First-principles data

MgAl [Fd-3m] by r2SCAN => unit cell volume 301.3 Å³, number of formula units Z 8, volume per atom 18.83 Å³
Y3RuPt2 [P4/mmm] by r2SCAN => unit cell volume (6 atoms) 123.2 Å³
ordered W0.5Mo0.5S2 [P-6m2] by PET-OMat-S+D3(BJ) (machine-learned potential) => unit cell volume 105.3 Å³, number of atoms in the cell 6
PtNiS2 [R3m] by rev-vdW-DF2 => unit cell volume (hexagonal axes, 12 atoms) 195.0 Å³